Simulation summary

Within r2SCAN+rVV10, monoclinic K3YU2Te6 (space group C2/m) is found to have an a-axis hole mass m_h,a of 4.5 m_e and a m*_h,b of 4.7 m_e.